Calculated properties

r2SCAN+rVV10 run on KDyMnSe3 (space group Cmcm) finished: net moment without 4f moments = 0.00 μB per formula unit
r2SCAN meta-GGA run on double perovskite Ba2ErRuO6 finished: net moment without 4f moments = 0.00 μB per formula unit
r2SCAN meta-GGA run on TmNi10Si2 (space group P4/nmm, #129) finished: net moment without 4f moments = 0.65 μB per formula unit, magnetisation without 4f moments = 0.051 T, spin polarisation at Fermi level percent without 4f moments = -24
r2SCAN+rVV10 run on Cs3Pr3NpS8 (space group R-3m) finished: net moment without 4f moments = 0.00 μB per formula unit